revPBE run on w-BN (P63mc) finished: unit cell volume = 23.99 Å³, number of atoms in the cell = 4
PET-OMat-S (machine-learned potential) run on GaInPt4Y2 (P-3m1) finished: unit cell volume = 158.9 Å³, number of formula units Z = 1
r²SCAN run on AgLa5Si2 (I4/mcm) finished: unit cell volume (Z = 4) = 956.5 Å³
r²SCAN run on CaOS3Sb2 (Cm) finished: unit cell volume (14 atoms) = 353.4 Å³
SevenNet-0+D3(BJ) (machine-learned potential) run on Sb2TeSe (P3m1) finished: unit cell volume (12 atoms) = 351.6 Å³, volume per atom = 29.30 Å³
r2SCAN+U run on CoKO3Rb (P21/m) finished: unit cell volume = 226.3 Å³, number of atoms in the cell = 12, volume per atom = 18.86 Å³
PBEsol run on MoO3 (molybdenum(VI) oxide) (Pbcm) finished: unit cell volume = 224.7 Å³, number of atoms in the cell = 16
PBE run on AgCuO8Sr4 (C2/m) finished: unit cell volume = 399.4 Å³, number of formula units Z = 2
PBEsol run on AlBNP (Pmc21) finished: unit cell volume (8 atoms) = 92.13 Å³
PBEsol run on CoF6Os (R-3) finished: unit cell volume (hexagonal axes) = 318.0 Å³, number of formula units Z = 3
r²SCAN run on Mn2Rh2Sb (P-3m1) finished: unit cell volume (5 atoms) = 86.85 Å³, volume per atom = 17.37 Å³
PBEsol run on Mn5Si (Cmmm) finished: unit cell volume (Z = 2) = 127.1 Å³, volume per atom = 10.59 Å³
LDA run on Ca2Cl6Pb (P-31m) finished: unit cell volume (Z = 1) = 239.9 Å³
LDA run on rhombohedral sodium niobium oxide (R3c) finished: unit cell volume (hexagonal axes) = 352.8 Å³, number of formula units Z = 6, volume per atom = 11.76 Å³
HSE06 run on RhTa2V (P4/mmm) finished: unit cell volume (4 atoms) = 62.21 Å³
r²SCAN run on Cu2ZnSiTe4 (I-4) finished: unit cell volume (Z = 2) = 425.3 Å³, volume per atom = 26.58 Å³